Simulation summary

LaMgBi2 (space group I4/mmm) / HISS / cell volume (16 atoms) 483.2 Å³ / volume per atom 30.20 Å³
Ta3FeRu4 (space group Pmmm, #47) / r2SCAN / cell volume (8 atoms) 120.8 Å³